Computed values

SrEu2AsCl3 (P4/mmm) by r²SCAN+rVV10 -> calculated E_g (insulating spin channel) 1.69 eV
Cu2CrCl6 (P-1) by r²SCAN+U+rVV10 -> calculated E_g (insulating spin channel) 2.86 eV